Calculated properties

bilayer NiTeSe by r2SCAN+rVV10 → normal stiffness 125.4 GPa/nm, interlayer shear stiffness 24.8 GPa/nm, interlayer gap between outermost atomic planes 2.582 Å